At the GGA-PBEsol level, Sn2Pd3Ag2 [R3m, #160] shows a lowest optical phonon at the zone centre (negative if imaginary) of 54.34 cm⁻¹, a resistivity from phonons at 300 K (in the basal plane) of 8.485 μΩ cm, a resistivity from phonons at 300 K (along c) of 22.11 μΩ cm, an electron-phonon coupling constant λ of 0.248 and an electrons' mean free path at 300 K of 14.09 nm.

At the r2SCAN+rVV10 level, Y5LiSe8 [F-43m, #216] shows a distance to the next valence band of 0.00 eV.

At the r²SCAN level, MgCu5Au6 [Immm] shows an elastic constant (C44) of 69.2 GPa, an elastic constant (C55) of 13.6 GPa and an elastic constant (C66) of 68.4 GPa.

According to r²SCAN, AuSrF4 [I4/mcm, #140] (temperature: 300 K) has a lattice thermal conductivity of 4.0 W/(m K), an isotopically pure lattice thermal conductivity of 4.0 W/(m K), a lattice thermal conductivity in 100 nm grains of 2.7 W/(m K), a lattice thermal diffusivity of 1.7 mm²/s, an isochoric heat capacity of 2.36 MJ/(m³ K) and a heat capacity weighted anharmonic linewidth percent of frequency of 3.2.